With r²SCAN, we obtain for orthorhombic Al9Ir3Y2 in Cmcm a formation energy relative to the convex hull of 0.0 meV per atom, a cohesive energy E_c of 5.37 eV atom⁻¹, a density of states at the Fermi level of 0.31 per eV per atom, a Sommerfeld parameter γ from the bare DOS at E_F of 10.2 mJ/(mol K²), a density of 7.14 g/cc and a ΔH_f (incl. SOC) of -0.935 eV atom⁻¹. With r²SCAN, we obtain for hexagonal Pt6Ca2Si3 in P-62m a formation energy relative to the convex hull of 71 meV per atom, a cohesive energy E_c of 5.69 eV atom⁻¹, a density of states at the Fermi level of 0.33 per eV per atom, a Sommerfeld parameter γ from the bare DOS at E_F of 8.7 mJ/(mol K²), a density of 11.48 g/cc and a ΔH_f (incl. SOC) of -0.909 eV atom⁻¹. With r²SCAN, we obtain for orthorhombic IrCa3N3 in Cmcm a C_V,m at 50 K of 24.5 J/(mol K), a C_V,m at 100 K of 69.3 J/(mol K), a C_V,m at 200 K of 121.1 J/(mol K), a C_V,m at 298 K of 144.2 J/(mol K), a C_V,m at 600 K of 165.2 J/(mol K) and a C_V,m at 1000 K of 171.5 J/(mol K). With r²SCAN, quasi-harmonic to first order, at constant pressure, with the electrons' part, if any, we obtain for tetragonal NiPaC2 in P4/nmm a C_p(300 K) from r2SCAN of 80.4 J/(mol K). Calculations on tetragonal HfPt2O6 in P42/mnm with r²SCAN, quasi-harmonic to first order, at constant pressure, with the electrons' part, if any yield a C_p(300 K) from r2SCAN of 164.7 J/(mol K). With r²SCAN+U, we obtain for YCrW2O8 in P2/c a S_vib(50 K) of 13 J/(mol K), a S_vib(100 K) of 50 J/(mol K), a S_vib(200 K) of 139 J/(mol K), a S_vib(298 K) of 220 J/(mol K), a S_vib(600 K) of 397 J/(mol K) and a S_vib(1000 K) of 542 J/(mol K). Calculations on Y2CuAl in Amm2 with r²SCAN yield a formation energy relative to the convex hull of 58 meV per atom, a cohesive energy E_c of 4.24 eV atom⁻¹, a density of states at the Fermi level of 0.87 per eV per atom, a Sommerfeld parameter γ from the bare DOS at E_F of 8.20 mJ/(mol K²) and a density of 4.77 g/cc. Calculations on rhombohedral TiBeLiF7 in R3 with a learned potential, quasi-harmonic to first order, at constant pressure, without any electrons' part, on a structure that the potential relaxed and DFT didn't yield a constant-pressure heat capacity at 300 K from a machine-learning potential of 190 J/(mol K). Calculations on tetragonal Mo5Nb4Ti in P4/mmm with r²SCAN yield a formation energy relative to the convex hull of 26 meV per atom, a cohesive energy E_c of 5.96 eV atom⁻¹, a density of states at the Fermi level of 0.79 per eV per atom, a Sommerfeld parameter γ from the bare DOS at E_F of 18.7 mJ/(mol K²) and a density of 9.07 g/cc. With r²SCAN, we obtain for orthorhombic Al3ZnSr in Cmcm a formation energy relative to the convex hull of 0.0 meV per atom, a cohesive energy E_c of 3.12 eV atom⁻¹, a density of states at the Fermi level of 0.26 per eV per atom, a Sommerfeld parameter γ from the bare DOS at E_F of 3.05 mJ/(mol K²) and a density of 3.69 g/cc. With r²SCAN+rVV10, we obtain for monoclinic BiY5Se5 in C2/m a formation energy relative to the convex hull of 53 meV per atom, a cohesive energy E_c of 5.36 eV atom⁻¹, a density of states at the Fermi level of 0.31 per eV per atom, a Sommerfeld parameter γ from the bare DOS at E_F of 8.0 mJ/(mol K²), a density of 5.84 g/cc and a ΔH_f (incl. SOC) of -1.926 eV atom⁻¹. Calculations on Sr2MnInTe5 in Cmc21 with r²SCAN+rVV10 yield a formation energy relative to the convex hull of 80 meV per atom, a cohesive energy E_c of 3.58 eV atom⁻¹, a density of states at the Fermi level of 0.18 per eV per atom, a Sommerfeld parameter γ from the bare DOS at E_F of 3.78 mJ/(mol K²), a density of 5.44 g/cc and a ΔH_f (incl. SOC) of -1.076 eV atom⁻¹. Calculations on Zr2PdPt3Si4 in P-4m2 with r²SCAN yield a formation energy relative to the convex hull of 65 meV per atom, a cohesive energy E_c of 6.04 eV atom⁻¹, a density of states at the Fermi level of 0.34 per eV per atom, a Sommerfeld parameter γ from the bare DOS at E_F of 8.1 mJ/(mol K²), a density of 10.12 g/cc and a ΔH_f (incl. SOC) of -0.920 eV atom⁻¹. With r²SCAN, we obtain for tetragonal RhNiTa2 in P4mm a formation energy relative to the convex hull of 31 meV per atom, a cohesive energy E_c of 6.88 eV atom⁻¹, a density of states at the Fermi level of 0.47 per eV per atom, a Sommerfeld parameter γ from the bare DOS at E_F of 4.44 mJ/(mol K²), a density of 14.41 g/cc and a ΔH_f (incl. SOC) of -0.386 eV atom⁻¹. With r²SCAN+rVV10, we obtain for amorphous (TiO2)0.901(La2O3)0.099 (remark: a learned potential made the glass) a phonon contribution to the entropy at 300 K of 2.21 k_B per atom and a ZPVE of 71.4 meV per atom. Calculations on cubic CoFe12Ge3 in Pm-3m with r²SCAN yield a formation energy relative to the convex hull of 64 meV per atom, a cohesive energy E_c of 4.55 eV atom⁻¹, a density of states at the Fermi level of 0.68 per eV per atom, a Sommerfeld parameter γ from the bare DOS at E_F of 25.6 mJ/(mol K²) and a density of 8.19 g/cc.